## Pd2La2O5 in P42/m, tetragonal
r2SCAN meta-GGA results
maximum polar LO phonon wavenumber: 592 cm-1